Task: estimate the PBEsol result for Tl₂CdZnF₆ (P4/mmm, tetragonal).
Answer: volume of the unit cell 155.5 Å³ and number of atoms in the cell 10

Q: What does r²SCAN give for Cu2GeTe3 (Immm)?
A: The volume of the unit cell is 265.1 Å³ and the number of formula units Z is 2.

Q: What does r2SCAN+rVV10 give for K₄Ho₃BiTe₈ (R3̄m, rhombohedral)?
A: The volume of the unit cell (hexagonal axes) is 1680 Å³ and the number of formula units Z is 3.

Q: What does r²SCAN give for OsBe (Pm3̄m, cubic)?
A: The volume of the unit cell is 21.64 Å³ and the number of atoms in the cell is 2.

Q: What does MACE-MPA-0 (machine-learned potential) give for VCoNi (Imm2, orthorhombic)?
A: The volume of the unit cell is 68.53 Å³, the number of formula units Z is 2 and the volume per atom is 11.42 Å³.

Task: estimate the LDA result for geikielite (magnesium titanate) (R3̄, rhombohedral).
Answer: volume of the unit cell (hexagonal axes) 297.7 Å³, number of formula units Z 6 and volume per atom 9.922 Å³

Task: estimate the HSE06 result for TiWO5 (Amm2).
Answer: volume of the unit cell 179.2 Å³, number of atoms in the cell 14 and volume per atom 12.80 Å³

Q: What does AM05 give for Ru₃CoAl₆ (P3m1, trigonal)?
A: The volume of the unit cell (10 atoms) is 147.7 Å³.

Q: What does LDA give for TaMoSe₂Te₂ (P3m1, trigonal)?
A: The volume of the unit cell is 134.6 Å³ and the number of atoms in the cell is 6.

Q: What does HSE06 give for Hg₂CdTe₃ (I4/mmm, tetragonal)?
A: The volume of the unit cell is 336.9 Å³ and the number of formula units Z is 2.

Q: What does r²SCAN give for manganese aluminate spinel (remark: not the ground state)?
A: The volume of the unit cell (56 atoms) is 550.5 Å³.

Q: What does r²SCAN give for chalcopyrite magnesium silicon nitride?
A: The volume of the unit cell (16 atoms) is 169.0 Å³.

Q: What does rSCAN give for Sr2In (I4/mmm)?
A: The volume of the unit cell (Z = 2) is 247.5 Å³.

Task: estimate the optB86b-vdW result for Sn₅Si₃ (P4̄3m, cubic).
Answer: volume of the unit cell 236.6 Å³ and number of atoms in the cell 8

Task: estimate the r²SCAN result for Sc₇GeS₅ (Cmcm, orthorhombic).
Answer: volume of the unit cell 964.6 Å³ and number of formula units Z 4

Task: estimate the r²SCAN result for AlTiN₂ (R3̄m, rhombohedral).
Answer: volume of the unit cell (hexagonal axes) 107.0 Å³, number of formula units Z 3 and volume per atom 8.920 Å³

Q: What does AM05 give for Sr₂ZrTiO₆ (P4/mmm, tetragonal)?
A: The volume of the unit cell is 131.2 Å³ and the number of formula units Z is 1.

Task: estimate the SevenNet-0 (machine-learned potential) result for SnGeSi2O8 (Pmmm).
Answer: volume of the unit cell 115.7 Å³ and number of atoms in the cell 12

Task: estimate the vdW-DF-C09 result for LuIBr (P2₁/m, monoclinic).
Answer: volume of the unit cell (Z = 2) 178.9 Å³

Task: estimate the r2SCAN+rVV10 result for TlBi4V5W4O32 (P1).
Answer: volume of the unit cell 580.5 Å³, number of formula units Z 1 and volume per atom 12.62 Å³

Q: What does r²SCAN give for AgAu5Zn2 (Immm)?
A: The volume of the unit cell (16 atoms) is 270.4 Å³ and the volume per atom is 16.90 Å³.

Q: What does optB88-vdW give for HfZrPtCo (F-43m)?
A: The volume of the unit cell is 277.3 Å³, the number of formula units Z is 4 and the volume per atom is 17.33 Å³.

Task: estimate the PBEsol result for 14H-SiC (P3m1).
Answer: volume of the unit cell (Z = 14) 289.2 Å³ and volume per atom 10.33 Å³

Task: estimate the r²SCAN result for Sb₄Se₃Te₃ (Immm, orthorhombic).
Answer: volume of the unit cell 588.7 Å³, number of formula units Z 2 and volume per atom 29.44 Å³